First-principles data

According to r2SCAN, V3(BO3)2 [Pnnm] has a total spin moment of 0.00 μB per formula unit. According to HSE06, Föppl-structure lithium peroxide has a total spin moment of 0.00 μB per formula unit. At the r2SCAN+D4 level, PH5Cl4 [Cc] shows a total spin moment of 0.00 μB per formula unit. At the r2SCAN level, Ni5Ge [Cmmm, #65] shows a total spin moment of 2.13 μB per formula unit.